First-principles data

We ran PBE on GaIn2AsSb2 (P3m1) and found that its conventional cell volume is 192.3 Å³, its number of atoms in the cell is 6 and its volume per atom is 32.06 Å³.

When ZrK₂Br₂Cl₄ (P4/mnc) is calculated with r2SCAN+rVV10, the volume of the conventional unit cell is 516.8 Å³ and the number of formula units Z is 2.

We ran r2SCAN+rVV10 on LaNiPdCu intermetallic (Pmma) and found that its volume of the unit cell is 137.5 Å³ and its number of formula units Z is 2.

We ran r2SCAN+rVV10 on C₆H₄Cl₅NSTe₂ (P1̄) and found that its unit cell volume (Z = 2) is 666.9 Å³.

We ran PBEsol on MgB₄ (magnesium boride) (Pnma) and found that its volume of the conventional unit cell is 176.7 Å³, its number of formula units Z is 4 and its volume per atom is 8.835 Å³.

We ran r2SCAN on half-Heusler NiMnSb and found that its unit cell volume is 204.4 Å³ and its number of formula units Z is 4.

We ran LDA on HfSi₃C₄ (P4̄m2) and found that its cell volume (Z = 1) is 91.17 Å³ and its volume per atom is 11.40 Å³.

When GaIn₃P₃Sb (Amm2) is calculated with PBEsol, the unit cell volume is 417.4 Å³ and the number of formula units Z is 2.

When Al₃InSbAs₃ (Cm) is calculated with PBEsol, the unit cell volume is 409.3 Å³, the number of formula units Z is 2 and the volume per atom is 25.58 Å³.

When Sn₃NO₄F₃ (R3) is calculated with vdW-DF3-opt2, the unit cell volume (hexagonal axes, Z = 3) is 567.7 Å³ and the volume per atom is 17.20 Å³.

We ran optB86b-vdW on Sb₂TeSe₂ (R3̄m) and found that its unit cell volume (hexagonal axes, Z = 3) is 432.9 Å³.

We ran r2SCAN on NpAs (Fm-3m) and found that its volume of the conventional unit cell is 203.5 Å³ and its number of atoms in the cell is 8.

We ran SevenNet-l3i5 (machine-learned potential) on SiO₂ (P6₂22) and found that its cell volume V (Z = 3) is 126.2 Å³.

We ran optB88-vdW on romarchite (SnO) and found that its volume of the unit cell is 76.80 Å³, its number of atoms in the cell is 4 and its volume per atom is 19.20 Å³.

When KAmO3 (Pm-3m) is calculated with r2SCAN, the volume of the unit cell is 75.90 Å³ and the number of formula units Z is 1.

When In₂NP (P3m1) is calculated with rev-vdW-DF2, the unit cell volume (Z = 1) is 82.56 Å³.

We ran r2SCAN+rVV10 on Cd₃SnSe₅ (cadmium tin selenide) (P1) and found that its unit-cell volume (9 atoms) is 254.7 Å³.

When NaCl (I4/mmm) is calculated with r2SCAN, the unit cell volume (36 atoms) is 1221 Å³.

We ran HSE06 on Y2WO6 (P2/c) and found that its unit cell volume (36 atoms) is 445.3 Å³.

We ran SevenNet-0 (machine-learned potential) on Sr2ZrTaO6 (P4/mmm) and found that its unit cell volume is 141.4 Å³ and its number of atoms in the cell is 10.

When ZrCoGe (zirconium cobalt germanide) (P4/nmm) is calculated with PET-OMat-S (machine-learned potential), the unit cell volume (Z = 2) is 95.19 Å³.

When SrLa2Co2O7 (Cm) is calculated with PBE+U, the unit cell volume (24 atoms) is 311.5 Å³.

When CaGeF₆ (Pna2₁) is calculated with HSE06, the unit cell volume (Z = 8) is 925.4 Å³.

We ran r2SCAN on Fe₅B₃ (iron boride) (I4/mcm) and found that its volume of the unit cell (32 atoms) is 286.7 Å³.

We ran LDA on Pt₃Ti₃Si₂Ge (P6̄) and found that its unit cell volume (Z = 1) is 131.5 Å³.

We ran r2SCAN on FeIrSi (iron iridium silicide) (Pnma) and found that its unit cell volume is 163.8 Å³ and its number of formula units Z is 4.

We ran PBEsol on Al₂ScCNO (R3̄m) and found that its unit cell volume (hexagonal axes) is 398.5 Å³ and its number of formula units Z is 6.

When SnGeO₄ (Cmmm) is calculated with PET-OMAD-S (machine-learned potential), the volume of the conventional unit cell is 129.3 Å³, the number of atoms in the cell is 12 and the volume per atom is 10.77 Å³.

When BaSc₂Bi₂ intermetallic (I4/mmm) is calculated with r2SCAN+rVV10, the unit cell volume (Z = 2) is 324.9 Å³ and the volume per atom is 32.49 Å³.

When Ta4Nb2C5 (C2/m) is calculated with r2SCAN, the volume of the conventional unit cell (22 atoms) is 264.9 Å³.

We ran r2SCAN+rVV10 on Bi₂WO₇ (Pca2₁) and found that its conventional cell volume (Z = 4) is 514.0 Å³ and its volume per atom is 12.85 Å³.

We ran WC on InAlO₃ (indium aluminum oxide) (Pm3̄m) and found that its unit cell volume (5 atoms) is 50.04 Å³ and its volume per atom is 10.01 Å³.